Computed values

LiEu2Fe2N3 (space group C2/c, #15)
functional: DFT (r2SCAN)
energy of formation: -0.8 eV per atom

Ta3W2Mo4 (space group P-3m1, #164)
functional: optPBE-vdW
remark: doubtful: it includes the strain energy of another functional's geometry
energy of formation: -0.1 eV per atom

Li2PtH6 (space group Fm-3m)
functional: DFT (r2SCAN)
energy of formation: -0.4 eV per atom

Cs3Sr2SnBr9 (space group P-3m1, #164)
functional: r2SCAN+rVV10
energy of formation: -1.9 eV per atom

Ba2TaGeO6 (space group P4/mmm)
functional: hybrid DFT (HSE06)
energy of formation: -2.6 eV per atom

Sr3In2O6 (space group I4/mmm, #139)
functional: WC
remark: doubtful: it includes the strain energy of another functional's geometry
energy of formation: -2.3 eV per atom

C6H6MnO6S (space group Pnma)
functional: r2SCAN+rVV10
energy of formation: -0.8 eV per atom

Mg2Pt2Al3 (space group C2/m)
functional: DFT (r2SCAN)
energy of formation: -0.8 eV per atom